First-principles data

Within r2SCAN, Er2Si2O7 (C2/m) is found to have a mean net atomic charge of Er from Bader analysis of 2.27 e, a mean net atomic charge of Si from Bader analysis of 3.33 e and a mean net atomic charge of O from Bader analysis of -1.60 e.